Computed values

When monoclinic strontium manganese nitride Sr2MnN2 (C2/m, no. 12) is calculated with DFT (r2SCAN), the energy of formation is -0.79 eV/atom.
When PtTa2S3Se3 (P3m1) is calculated with PET-OMat-S (machine-learned potential) (remark: doubtful: it includes the strain energy of another functional's geometry), the energy of formation is -0.70 eV/atom.
We ran r2SCAN+rVV10 on rhombohedral sodium scandium protactinium selenide Na4ScPa3Se8 (R-3m, no. 166) and found that its energy of formation is -1.58 eV/atom.
When Mo4FeB3 (I4/mcm) is calculated with DFT (r2SCAN), the energy of formation is -0.39 eV/atom.
We ran vdW-DF3-opt2 on Ba2SrZn2 (P-3m1) and found that its energy of formation is -0.13 eV/atom.
We ran DFT-PBEsol on V2Pb (I4/mmm) and found that its energy of formation is 0.22 eV/atom.
When monoclinic LaCuTeS (P21/c, no. 14) is calculated with r2SCAN+rVV10, the energy of formation is -1.52 eV/atom.
We ran LAK on 211 MAX phase Nb2AlC and found that its energy of formation is -0.58 eV/atom.
When tetragonal sodium tin oxide Na6SnO5 (I4mm, no. 107) is calculated with DFT (r2SCAN), the energy of formation is -1.63 eV/atom.
We ran r2SCAN+rVV10 on monoclinic SbI2Br3Cl6 (C2/m, no. 12) and found that its energy of formation is -0.50 eV/atom.
When orthorhombic Ti-Nb-In compound TiNb6In (Amm2, no. 38) is calculated with MACE-MPA-0 (machine-learned potential), the energy of formation is -0.03 eV/atom.
When Cs2KOCl (P4/mmm) is calculated with hybrid DFT (HSE06), the energy of formation is -1.35 eV/atom.
When monoclinic Li2Th(AsO4)2 (P21/c, no. 14) is calculated with DFT (r2SCAN), the energy of formation is -2.31 eV/atom.
When cubic Sc-Pt-Cu-Sn compound ScPtCuSn (F-43m, no. 216) is calculated with DFT (r2SCAN), the energy of formation is -0.70 eV/atom.
We ran rev-vdW-DF2 on rhombohedral CsIO3 (R3m, no. 160) and found that its energy of formation is -1.08 eV/atom. In experiments on CsIO3 (phase not stated), the formation enthalpy is -526.3 kJ/mol, or -1.091 eV/atom (298 K).
When trigonal La-Zn-Ga compound La3ZnGa2 (P-3m1, no. 164) is calculated with DFT (r2SCAN), the energy of formation is -0.53 eV/atom.